trigonal La2O3 (0001) on rhombohedral Tl2O (0001) / r²SCAN+rVV10 / work of separation W_sep 0.41 J m⁻² / shortest distance across the interface 3.06 Å / interfacial dipole -0.24 eV
cubic LiZn (110) on TiO2 (110) [P42/mnm], coincidence cell 2 / r²SCAN+rVV10 (remark: this method failed a lab check: work of separation) / work of separation W_sep 1.37 J m⁻²
half-Heusler VFeSb (110) on tetragonal CuInS2 (110) / r²SCAN+rVV10 / work of separation W_sep 2.08 J m⁻² / shortest distance across the interface 2.20 Å / interfacial dipole -0.0525 eV
fcc Au (110) on monoclinic TiS3 (001) / r²SCAN+rVV10 (remark: this method failed a lab check: work of separation) / work of separation W_sep 0.726 J m⁻²
Fm-3m NiSi2(111) on Fm-3m ScN(100) / r²SCAN+rVV10 (remark: this method failed a lab check: work of separation) / work of separation W_sep 1.74 J m⁻²
cubic BeS (110) on cuprite Cu2O (110) / r²SCAN+rVV10 / work of separation W_sep 0.90 J m⁻² / shortest distance across the interface 1.58 Å / interfacial dipole 0.13 eV
tetragonal Ba2TiSi2O8 (100) on orthorhombic Bi2GeO5 (110) / r²SCAN+rVV10 / work of separation W_sep 0.90 J m⁻² / shortest distance across the interface 2.27 Å / interfacial dipole 0.49 eV
Cu (111)/Sr-terminated SrSnO3 (010) (orthorhombic perovskite type) stack / r²SCAN+rVV10 (remark: this method failed a lab check: a work of adhesion's change between two substrates) / work of separation W_sep 0.820 J m⁻² / work of adhesion (limited to the metal's work of cohesion) 0.821 J m⁻² / Young contact angle θ_Y 124 °
Al3Sc(111) on ThO2(111) (fluorite structure) / r²SCAN+rVV10 (remark: this method failed a lab check: a work of adhesion's change between two substrates) / work of separation W_sep 0.980 J m⁻² / work of adhesion (limited to the metal's work of cohesion) 0.977 J m⁻² / Young contact angle θ_Y 110 °
Fm-3m Cu(111) on Pm-3m SmRh(111) / r²SCAN+rVV10 / work of separation W_sep 3.27 J m⁻² / shortest distance across the interface 2.53 Å / contact potential across the interface 1.27 eV
tetragonal ZnGa2S4 (100) on orthorhombic Ta3N5 (110) / r²SCAN+rVV10 / work of separation W_sep 0.692 J m⁻² / shortest distance across the interface 1.97 Å / interfacial dipole 1.69 eV
monoclinic SrSiO3 (10-1) on orthorhombic MgB4 (100) / r²SCAN+rVV10 / work of separation W_sep 0.73 J m⁻² / shortest distance across the interface 1.46 Å